First-principles data

Formula  Symmetry  System  Method  Remark  Thermopower S with 1e+18 carriers/cm³ at 600 K [uV/K]  Thermopower S with 1e+19 carriers/cm³ at 600 K [uV/K]  Thermopower S with 1e+20 carriers/cm³ at 600 K [uV/K]  Thermopower S with 1e+21 carriers/cm³ at 600 K [uV/K]
CuGaOS  P2₁/c  p-type carriers  r2SCAN + spin-orbit coupling  The undoped crystal's own electrons and holes change the coefficient by 10 μV/K or more up to 10¹⁹ per cm³ at 600 K and up to 10²⁰ at 900 K, and the second set's often at heavier doping and lower temperature too. Those values, of which some even have their sign reversed, hang on the gap, and on giving electrons and holes the same relaxation time. r2SCAN usually makes a gap too narrow. HSE06 gives these bands a gap of 1.33 eV  -159  472  370  174
SrPtGe  P2₁3  conduction-band electrons  HSE06 + spin-orbit coupling  -  13  13  13  12